Simulation summary

| crystal | symmetry | theory | result |
|---|---|---|---|
| CsCl-type PtSc | - | r²SCAN | volume of the unit cell (Z = 1) 35.44 Å³ |
| magnesium zirconium nitride (MgZrN2) | R3m | r²SCAN | volume of the unit cell (hexagonal axes) 291.6 Å³; number of atoms in the cell 24; volume per atom 12.15 Å³ |
| CaMg4Si2Sn2Sr | Amm2 | HSE12 | volume of the unit cell 493.5 Å³; number of atoms in the cell 20; volume per atom 24.68 Å³ |
| Ti6Nb2PdPt3 intermetallic | I4mm | PET-OMAD-S (machine-learned potential) | volume of the unit cell (24 atoms) 377.6 Å³; volume per atom 15.73 Å³ |